Simulation summary

According to r²SCAN+rVV10 with HSE06 band edges, F on Se's site in BaSe3 in P-421m (site 4e at 0.19 0.69 0.48, in the growth that favours it most) has a formation energy (charge +1, Fermi level at VBM) of 1.12 eV, a formation energy (charge 0, Fermi level at VBM) of 1.56 eV and a formation energy (charge -1, Fermi level at VBM) of 2.28 eV. According to DFT (r2SCAN), ordered ScIn0.5Al0.5 in No. 123 has a Sc–Al nearest-neighbor distance of 2.99 Å and a dNN(In–In) of 3.12 Å.